When Bi4Ca10O3 (I4/mmm, No. 139) is calculated with r2SCAN+rVV10, the colour CIELAB (L*) is 56, the colour CIELAB (a*) is -5, the colour CIELAB (b*) is -12 and the colour CIELAB (C*) is 13.